DFT results

Crystal; Method; States at the Fermi level per eV per atom of its element (Mo 4d); States at the Fermi level per eV per atom of its element (Se 4p)
o-Mo9Se11; r2SCAN; 0.79; 0.32